DFT results

Q: What does WC give for MgSnSe2 (P4/mmm)?
A: The volume of the conventional unit cell (4 atoms) is 97.43 Å³.